Calculated properties

Task: estimate the r2SCAN meta-GGA result for Sn2Pd2Rh4B in I4/mmm.
Answer: average volume of rhodium atoms by Bader partitioning 15.9 Å^3, average volume of palladium atoms by Bader partitioning 15.5 Å^3, average volume of tin atoms by Bader partitioning 15.6 Å^3 and average volume of boron atoms by Bader partitioning 5.5 Å^3

Task: estimate the r2SCAN meta-GGA result for GeSiO4 in Cc.
Answer: V/N 18.4 Å^3/atom

Task: estimate the r2SCAN+rVV10 result for Tl2B2Se7 in C2/c.
Answer: root-mean-square displacement of selenium atoms along a at 298 K 0.155 Å, root mean square displacement (RMSD) of Se along the crystallographic b axis at 298 K 0.157 Å and rms displacement of Se along c at 298 K 0.153 Å

Experimentally, As2Se3 (amorphous) has a thermal conductivity of 0.24 W/(m K). Experimentally, As2Se3 (phase not stated) has a thermal conductivity of 1.4 W/(m K) (298 K).
Task: estimate the r2SCAN+rVV10 result for arsenic selenide in C2/m (for T = 300 K).
Answer: lattice thermal conductivity (κ_l) along [100] 0.65 W/mK, phonon thermal conductivity along b 2.4 W/mK and κ_L,c 0.99 W/mK

Task: estimate the PET-OMAD-S (machine-learned potential) result for PbSnSi2O8 in Cmm2 (remark: without LO-TO splitting).
Answer: highest phonon wavenumber at q = 0 (without LO–TO splitting) 811 cm⁻¹

Task: estimate the r2SCAN meta-GGA result for YSiF7 in P2_1.
Answer: V/N 12.3 Å^3/atom

Task: estimate the r2SCAN0 result for a neutral missing tellurium atom (v_Te) (site 3 of 4) in Cd5MgS2Te4 in Cm (24 atoms/cell).
Answer: computed largest energy gap near the Fermi level 2.279 eV and computed electronic gap between occupied and empty levels 2.279 eV

Q: What does r2SCAN meta-GGA give for UHO in F-43m?
A: The plasma frequency ω_p is 1.27 eV, the r.m.s. Fermi speed is 1.34 ×10⁵ m/s, the ρ·λ is 45.4 ×10⁻¹⁶ Ω m² and the charge-current spin polarization P_j is 100 %.